First-principles data

compound  symmetry  case  measured  theory  remark  result
delta-TaN  Fm-3m  -  TaN (phase not stated): formation enthalpy = -252.3 kJ/mol (298 K)  rVV10  -  formation energy per atom -0.83 eV atom⁻¹
PbS  Amm2  +1.5% biaxial strain in the (001) plane  unstrained PbS (Fm-3m): density = 7.596 g/cm³ (300 K)  HSE  -  unit-cell edge length a 4.179 Å; lattice parameter c 8.511 Å; calculated density 5.910 g/cm^3; mean distance to the closest neighbouring atom 2.746 Å; shortest Pb–neighbor distance in the first coordination shell 2.737 Å; longest Pb bond length in the first coordination shell 3.236 Å
Ga7BN8  Cm, monoclinic  antisite B on the N sublattice (BN), Wyckoff 4b, (x, y, z) = (0.08, 0.28, 0.53)  -  r²SCAN with HSE06 band edges  further charges may be stable  no-phonon line energy for hole trapping by the defect in charge state -1 1.70 eV; Franck–Condon relaxation energy on hole trapping by the -1 charge state 0.43 eV; avg. phonon energy (h⁺ capture at q = -1) 63 meV; S (Huang–Rhys, lower bound) for h⁺ capture at q = -1 6.9; classical activation barrier to radiationless hole capture at a centre of charge -1 0.93 eV; luminescence band maximum for radiative capture of a hole by the defect with charge -1 1.27 eV
RuV3Ta2  R-3m, rhombohedral  -  -  r²SCAN  -  R(450 nm) 61 %; R(550 nm) 63 %; R(633 nm) 64 %; R(650 nm) 63 %
Au5Pd5Sr2  Pmmm, orthorhombic  -  -  r²SCAN  -  electronic density of states at the Fermi level N(E_F) 0.32 per eV per atom
ZnTiSc2O  P4/mmm, tetragonal  -  -  r²SCAN  -  interband ε_2 at 0.5 eV 35; interband ε_2 at 0.75 eV 27; interband ε_2 at 1 eV 24; interband ε_2 at 1.25 eV 24; interband ε_2 at 1.5 eV 21; interband ε_2 at 2 eV 23
Y2CaO4  Pnma, orthorhombic  -  -  r²SCAN  -  ΔE_hull 60 meV/atom; E_coh 6.72 eV atom⁻¹; calculated density 4.85 g/cm^3
PtZrGe2  P4/nmm, tetragonal  at a pressure of 8 GPa  -  r²SCAN  -  unit-cell edge length a 3.825 Å; lattice parameter c 9.019 Å; calculated density 10.86 g/cm^3; mean distance to the closest neighbouring atom 2.668 Å; shortest Zr–neighbor distance in the first coordination shell 2.778 Å; longest Zr bond length in the first coordination shell 3.058 Å
Sn2Au7Cs4  R-3m, rhombohedral  -  -  r²SCAN  metallic, and in good metals electrons carry most of the heat  B/G 2.85; longitudinal acoustic velocity 2.56 km/s; transverse wave speed c_T 1.25 km/s; v_m 1.41 km/s; Debye temperature (Θ_D) 133 K; lower limit of lattice thermal conductivity 0.28 W/m·K
MnSc2O4  Fd-3m  -  -  r²SCAN+U  -  average spin moment per Mn atom including induced moments 5 μB
Cu4ScAl3(SO4)8  C2/m  (20-1) surface  -  r²SCAN  may be polar  surface energy γ 0.74 J/m^2
Cd2P3I  C2/c  at 300 K  -  r²SCAN  -  κ_L ∥ a (within one 100 nm grain) 1.4 W/m·K; b-axis lattice thermal conductivity of a single 100 nm grain 1.4 W/m·K; lattice contribution to the thermal conductivity along c within one grain of size 100 nm 1.7 W/m·K